DFT results

Nb₂Co₈NiTi (P3m1) / DFT-PBEsol / DOS near E_F (about ±0.4 eV) 1.364 states/eV per atom / spin polarization around the Fermi energy -5.24 % / maximum local spin moment 0.546 μB
Ta4VMoC4 (P-1), neutral Ta vacancy (site 1 of 2), 30-atom cell / r²SCAN+SOC / DOS near E_F (about ±0.4 eV) 0.392 states/eV per atom